DFT results

Q: What does r2SCAN give for tetragonal ZnFe2RuC (space group #123)?
A: The unit cell volume is 58.55 Å³, the number of atoms in the cell is 5 and the volume per atom is 11.71 Å³.